Formula & Symmetry & Case & Theory & Remark & Result \\
\hline
NaLuPo2 & R-3m & (11-20) surface, 4.4 Å film & HSE06 hybrid DFT & - & E_vac − E_CBM 3.14 eV \\
C14H12N4O4 & P-1 & - & r2SCAN+rVV10 & - & m_h* at 21° from [11−1] 6.7 m_e; m_h* at 17° from [1−10] 10 m_e; m_h* at 17° from [111] 14 m_e \\
trigonal TaTiMo4 & P-3m1 & - & rSCAN & - & density of states within about 0.2 eV of the Fermi energy 0.746 states/eV per atom \\
hexagonal Zr5CuBi3 & P63/mcm & - & r2SCAN meta-GGA & - & density of electronic states at ε_F 0.50 per eV per atom \\
monoclinic Sr2AgIn2 & C2/m & - & r2SCAN meta-GGA & - & C11 55.4 GPa; C12 26.7 GPa; C13 22.7 GPa; C22 61.7 GPa; C23 27.0 GPa; C33 59.1 GPa \\
hexagonal Hf2MoB6 & P6/mmm & - & r2SCAN meta-GGA & - & ε_1 at 633 nm -2.4; optical dielectric constant (imaginary part, 633 nm) 14 \\
monoclinic Ca2AsPO7 & Cm & - & r2SCAN meta-GGA & - & energy separation ΔE to the next valence band 0.21 eV \\
LaPt4Al3 & R-3m & +2.25% biaxial strain in the (11-20) plane & PET-OMat-S (machine-learned potential) & - & volume per atom 18.4 Å^3/atom \\
SrCa8As6 & R-3 & La on Ca's site, site 6c at 0 0 0.33, in the growth that favours it most & r2SCAN+rVV10 with HSE06 band edges & further charges may be stable & formation energy at the VBM for charge state +1 -0.86 eV \\
SrAgCuSiSe4 & I-4 & - & r2SCAN+rVV10 & - & volume per atom 23.4 Å^3/atom \\
Li5MgAu6 & P2/m & - & r2SCAN meta-GGA & - & E_form -0.55 eV per atom \\
hexagonal TiNb2N3 & P-6m2 & (11-20) surface plane, slab thickness = 7.3 Å & DFT (PBEsol) & - & computed E_gap 0.00 eV \\
Rb2Ag2ThS4 & C2/m & - & HSE06 hybrid DFT & - & computed E_gap 2.36 eV \\
tetragonal Hf2TiRh9 & P4/mmm & - & r2SCAN meta-GGA & - & density of electronic states at ε_F 0.84 per eV per atom \\
Ba2PdZn4Ga3 & P-4m2 & - & r2SCAN meta-GGA & metallic, and in good metals electrons carry most of the heat & bulk modulus divided by modulus of rigidity 2.28; longitudinal sound velocity v_L 3.65 km/s; v_t 1.92 km/s; mean sound speed 2.15 km/s; T_Debye 230 K; κ_ph,min 0.54 W/m·K \\
orthorhombic SrCu2S2 & Fddd & - & r2SCAN meta-GGA & - & electron band mass 0.24 m_e \\